Computed values

Co3NiMn4 (Im-3m); HISS (remark: doubtful); volume: 14.1 Å³ per atom
K2TiO3 (Cmcm, #63), interstitial oxygen; r²SCAN with HSE06 band edges (remark: further charges may be stable); zero phonon line (hole capture at charge -1): 2.98 eV; relaxation energy (hole capture at charge -1): 2.45 eV